Simulation summary

HfCo5 (Cmmm) was studied in HSE06 hybrid DFT, where its total spin moment equals 7.24 μB/formula unit.

Within HSE06 hybrid DFT, trigonal Hf₂Lu₂Ba₂O₉ (P3) is found to have a total magnetic moment of 0.00 μB/formula unit.

MgHfSe3 (P6322) was studied in r2SCAN meta-GGA, where its magnetic moment equals 0.00 μB/formula unit.

GeRe2O6 (Pbcn) was studied in r2SCAN meta-GGA, where its net moment per formula unit equals 0.00 μB.

jamesonite (FePb₄Sb₆S₁₄) was studied in DFT-LDA, where its net moment equals 0.00 μB/formula unit.

Co2ZrNbF12 (R-3) was studied in r2SCAN+U+rVV10 (remark: the magnetic order is undecided), where its total magnetic moment per formula unit equals 0.00 μB.

orthorhombic HgGeTe (Pnma) was studied in r2SCAN+rVV10, where its total spin moment equals 0.00 μB per formula unit.

Within SCAN+rVV10, hexagonal CoTiGe (P6̄m2) (remark: another spin order may be lower) is found to have a net moment of 0.76 μB/formula unit.